First-principles data

r²SCAN predicts that RbIn11(PF6)12 [P-3m1] has a unit cell volume of 1439 Å³, a number of atoms in the cell of 96 and a volume per atom of 14.99 Å³.
r²SCAN gives Ca5Si2N6 [C2/m, No. 12] a unit cell volume (Z = 4) of 734.8 Å³.
r²SCAN predicts that YbZn2Al2 [I4/mmm] has a unit cell volume of 183.5 Å³ and a number of atoms in the cell of 10.
r²SCAN predicts that Zn2Ni4Sc3 [C2/m, No. 12] has a unit cell volume (18 atoms) of 263.5 Å³.